With r²SCAN+rVV10, we obtain for CaMgTe$_{2}$ [Pmc2$_{1}$] a volume of the unit cell (8 atoms) of 282.6 Å³.

With PET-MAD-S 1.6 (machine-learned potential), we obtain for W$_{5}$Se$_{8}$ [C2/m] a volume of the unit cell (26 atoms) of 513.8 Å³.

Calculations on VIr$_{3}$ [P6$_{3}$/mmc] with r2SCAN meta-GGA yield a volume of the unit cell of 110.2 Å³, a number of atoms in the cell of 8 and a volume per atom of 13.77 Å³.

With PBE0, we obtain for layered perovskite Rb$_{2}$MgF$_{4}$ a volume of the unit cell (14 atoms) of 231.3 Å³.

Calculations on HgS (mercury sulfide) [P4$_{2}$/mnm] with r²SCAN+rVV10 yield a volume of the unit cell (Z = 4) of 214.7 Å³.

Calculations on K2MoCrAs2 [P-6] with r2SCAN meta-GGA yield a volume of the unit cell (Z = 3) of 503.5 Å³.

Calculations on Li$_{2}$AgCd [Fm$\bar{3}$m] with r2SCAN meta-GGA yield a volume of the unit cell of 264.6 Å³ and a number of formula units Z of 4.

With MS1, we obtain for CoGe (cobalt monogermanide) [Pnma] a volume of the unit cell (Z = 4) of 100.8 Å³.

Calculations on Cs4Pb4Cl3F9 [P4mm] with r2SCAN meta-GGA yield a volume of the unit cell of 533.0 Å³, a number of atoms in the cell of 20 and a volume per atom of 26.65 Å³.

With r²SCAN+rVV10, we obtain for Sr$_{3}$TiSiO$_{7}$ [I4mm] a volume of the unit cell of 286.8 Å³, a number of atoms in the cell of 24 and a volume per atom of 11.95 Å³.

Calculations on SnMoSe$_{4}$ [I4$_{1}$md] with r2SCAN meta-GGA yield a volume of the unit cell (24 atoms) of 609.8 Å³ and a volume per atom of 25.41 Å³.

Calculations on Cu$_{12}$GaGe$_{3}$ [Fmm2] with PET-OMAD-S (machine-learned potential) yield a volume of the unit cell of 777.3 Å³, a number of formula units Z of 4 and a volume per atom of 12.14 Å³.

With r²SCAN+rVV10, we obtain for GdBi$_{11}$Ge$_{12}$Te$_{36}$ [P3] a volume of the unit cell of 2050 Å³, a number of atoms in the cell of 60 and a volume per atom of 34.17 Å³.

Calculations on AcAu2 [I41/amd] with r2SCAN meta-GGA yield a volume of the unit cell (Z = 4) of 324.5 Å³.

With DFT (PBE), we obtain for BaZrS$_{3}$ (barium zirconium sulfide) [P6$_{3}$/mmc] a volume of the unit cell of 259.0 Å³ and a number of atoms in the cell of 10.

With revPBE+D3, we obtain for Na$_{2}$SrGeS$_{4}$ [R3c] a volume of the unit cell (hexagonal axes, Z = 18) of 3205 Å³.